Simulation summary

Q: What does r2SCAN give for PtSi3P2 (P1)?
A: The formation enthalpy is -0.5 eV per atom.

Q: What does r2SCAN give for CoNi4Ti5 (P4/mmm)?
A: The 450 nm reflectance is 50 %, the 550 nm reflectance is 42 %, the 633 nm reflectance is 38 % and the 650 nm reflectance is 38 %.

Q: What does r2SCAN give for LaAu2F8 (I422)?
A: The mean combined spin moment of each Au atom and the polarization it induces is 0.50 μB.

Q: What does r²SCAN+SOC give for Mg5Ag3 (Cmmm)?
A: The DOS near E_F (about ±0.2 eV) is 0.266 states/eV per atom.

Q: What does r2SCAN give for ZrTaPt4 (C2/m)?
A: The magnitude of the Ta quadrupole coupling constant is 164 MHz and the highest Ta NQR frequency is 34.7 MHz.

Task: estimate the r²SCAN with spin–orbit coupling result for enargite-type Cu3S4Sb (remark: The undoped crystal's own electrons and holes change the coefficient by 10 μV/K or more up to 10²⁰ per cm³ at 300 K, up to 10²⁰ at 600 K and up to 10²¹ at 900 K, and the second set's often at heavier doping and lower temperature too. Those values, of which some even have their sign reversed, hang on the gap, and on giving electrons and holes the same relaxation time. r2SCAN usually makes a gap too narrow. HSE06 gives these bands a gap of 0.49 eV).
Answer: Seebeck tensor component S_cc at 300 K without doping -38 uV/K, Seebeck tensor component S_cc at 600 K without doping 26 uV/K and Seebeck tensor component S_cc at 900 K without doping 63 uV/K

Q: What does r²SCAN shifted to the HSE06 gap give for skutterudite Co2Ge3Te3 (R-3)?
A: The long-wavelength refractive index is 4.38, the optical permittivity ε_opt is 19.2, the n at 589 nm is 6.14, the optical anisotropy Δn in the long-wavelength limit is 0.005, the Δn(589 nm) is 0.002 and the threshold energy for direct absorption of 1 per micrometer is 1.24 eV.

Q: What does phonons alone in r²SCAN, at 300 K give for Au9MgPdSc4 (I4)?
A: The mean free path of conduction electrons at 300 K with the r2SCAN meta-GGA is 11.4 nm.

Q: What does r2SCAN give for Cr2K2S6U (C2/m)?
A: The C44 is 17.2 GPa, the C55 is 16.7 GPa, the C66 is 31.8 GPa, the C15 is -5.7 GPa, the C25 is 9.3 GPa and the C35 is 1.0 GPa.

Task: estimate the r2SCAN result for Pb substituting for Al in La6Al2NO (Fm-3m) (1 in 8).
Answer: cell length a 10.14 angstrom, average distance from the dopant site to its 12 nearest neighbors 3.619 angstrom and ΔV/V (per-atom volumes) 0.262 %

Q: What does r²SCAN+rVV10 give for the (131) Ca6SSe5 surface (C2/m) (top layer Ca6SSe5, then Ca6SSe5)?
A: The E_surf is 0.6 J/m^2.

Task: estimate the r²SCAN+rVV10 result for PS2Te3Y6 (C2/m).
Answer: ω_p 2.96 eV, RMS Fermi velocity 5.27 ×10⁵ m/s, electrical resistivity times electron MFP 31.1 ×10⁻¹⁶ Ω m², min. plasma freq. 1.78 eV, max. plasma freq. 3.46 eV and resistivity–mean free path product along the best axis 23.5 ×10⁻¹⁶ Ω m²